Task: estimate the DFT-r2SCAN result for Pd3PtCu2 (space group Cmmm).
Answer: product of resistivity and electron mean free path along the least favourable axis 8.75 ×10⁻¹⁶ Ω m²

Q: What does r²SCAN+rVV10 give for C11b Cr2Al?
A: The near-Fermi-level density of states (DOS, window half-width ≈ 0.2 eV) is 0.771 states/eV per atom and the average band velocity magnitude at E_F is 3.055 10⁵ m/s.

Q: What does DFT-r2SCAN give for Zr2NiRuSb2 (space group I-42d)?
A: The stiffness coefficient c11 is 248 GPa, the stiffness coefficient c12 is 88.6 GPa, the stiffness coefficient c13 is 88.6 GPa, the stiffness coefficient c33 is 247 GPa, the stiffness coefficient c44 is 69.5 GPa and the stiffness coefficient c66 is 68.9 GPa.

Q: What does MACE-MPA-0 (machine-learned potential) give for TiCr2 (space group Fd-3m) (-3% isotropic strain within the (001) plane)?
A: The minimum optical phonon frequency ω_min at the Γ point (imaginary modes negative) is 176.8 1/cm.